| Crystal | Symmetry | System | Method | Result |
|---|---|---|---|---|
| C₁₄H₁₃NO₄S | #2 | - | r2SCAN+rVV10 | main component Vzz of the EFG tensor at N -9.69 ×10²¹ V/m²; (Vxx − Vyy)/Vzz at the N site 0.31; absolute value of eQV_zz/h at the nitrogen nucleus 4.79 MHz; highest zero-field quadrupole resonance frequency of the N nuclei 3.96 MHz; main component Vzz of the EFG tensor at S 3.69 ×10²¹ V/m²; (Vxx − Vyy)/Vzz at the S site 0.22 |
| Mn₃Rh | #71 | - | r2SCAN | main component Vzz of the EFG tensor at Rh -1.01 ×10²¹ V/m²; (Vxx − Vyy)/Vzz at the Rh site 0.48 |
| CrPt₆In | #123 | - | r2SCAN | ΔHf -0.4 eV per atom |
| C₂H₃KN₈O₂ | #2 | negative charge carriers (e⁻) | HSE06 with spin–orbit coupling | max. power factor/τ (T = 300 K) 7.6 ×10¹⁰ W/(m K² s); max. power factor/τ (T = 600 K) 9.0 ×10¹⁰ W/(m K² s); max. power factor/τ (T = 900 K) 8.2 ×10¹⁰ W/(m K² s) |